{"compound": "Sc2InGaN4", "space_group": "Amm2, #38", "system": "-2.4% uniaxial strain along [100]", "method": "r²SCAN", "atomic volume [Å^3/atom]": 13.9}
{"compound": "HfZrO4", "space_group": "Pc, #7", "system": "(Al_Zr + Ta_Hf) complex, an ordered alloy", "method": "HSE06", "remark": "some electrons of Al_Zr–Ta_Hf(-4) may be the host's own", "total magnetic moment in charge state -4 [μB]": 0}
{"compound": "V3CrN4", "space_group": "R-3m, #166", "method": "SevenNet-l3i5 (machine-learned potential)", "remark": "without LO-TO splitting", "highest Γ-point phonon frequency [cm⁻¹]": 567}
{"compound": "La2GeSi3", "space_group": "Fmmm, #69", "method": "r²SCAN", "C_abs/V of a small sphere in water (400–700 nm) [μm²/μm³]": 19, "C_abs/V of a small sphere in water (700–1350 nm) [μm²/μm³]": 4.3}
{"compound": "Pm-3m RuAl(100) on Fm-3m GeTe(100)", "method": "r²SCAN+rVV10", "shortest interatomic distance across the interface [angstrom]": 2.48, "interfacial dipole shift [eV]": 0.58}
{"compound": "PtAu3H", "space_group": "P3m1, #156", "method": "r²SCAN", "root mean square Fermi velocity [10⁵ m/s]": 11.68, "ħω_p,a [eV]": 8.23, "plasma frequency for light polarized along b [eV]": 8.23, "c-axis plasma frequency [eV]": 6.99}
{"compound": "YSc3S4", "space_group": "Pm-3m, #221", "method": "PET-OMAD-S (machine-learned potential)", "bulk modulus B_0 [GPa]": 104}
{"compound": "Ca2Mg2GeSi", "space_group": "P-6m2, #187", "method": "r²SCAN", "formation energy [eV/atom]": -0.49}
{"compound": "CdSiN2", "space_group": "I-42d, #122", "system": "at 600 K", "method": "r²SCAN", "cubic-to-harmonic force ratio in percent at classical thermal displacements": 18, "four-phonon share of heat-carrying phonon scattering in per cent": 10, "percentage of lattice thermal conductivity from wave-like tunnelling": 3}
{"compound": "Rh2O3(II)-type In2O3", "system": "point defect In_i", "method": "r²SCAN with HSE06 band edges", "remark": "further charges may be stable", "(+3/+2) charge transition level above the VBM [eV]": 2.35, "(+3/+2) charge transition level below the CBM [eV]": 0.12, "(+2/+1) charge transition level above the VBM [eV]": 2.42, "(+2/+1) charge transition level below the CBM [eV]": 0.06, "(+1/0) charge transition level above the VBM [eV]": 2.46, "donor ionization energy (+1/0) [eV]": 0.01}
{"compound": "RbTlSe2", "space_group": "I4/mcm, #140", "method": "r²SCAN+rVV10", "formation energy [eV/atom]": -0.82}
{"compound": "ZrTe5", "space_group": "Cmcm", "system": "+2.25% shear strain between [001] and [010]", "method": "rev-vdW-DF2", "strain-induced change in total energy [meV atom⁻¹]": 0.085, "shear stress σ_s [GPa]": 0.034}
{"compound": "CsNa2WBr8", "space_group": "P-1, #2", "method": "r²SCAN+U+rVV10 shifted to the HSE06 gap", "principal index of refraction at λ = 589 nm with vibration direction 42° from c": 1.40, "n (λ = 589 nm, E at 10° to b)": 1.90, "589 nm refractive index along an indicatrix axis inclined at 16° to a": 2.27}
{"compound": "Si (110) (Fd-3m) with a HgCdTe2 (112) (P-4m2) [zincblende (110)] overlayer, coincidence cell 2", "method": "r²SCAN+rVV10", "separation work [J/m^2]": 1.40, "shortest interatomic distance across the interface [angstrom]": 2.42, "interfacial dipole shift [eV]": -0.748}
{"compound": "ScPd8Sn2", "space_group": "Immm, #71", "method": "r²SCAN", "Re ε_r at 633 nm wavelength": -4.4, "optical dielectric constant (imaginary part, 633 nm)": 20}
{"compound": "Ag2Sc2US6", "space_group": "C2/m, #12", "method": "HSE06", "computed E_g [eV]": 2.38}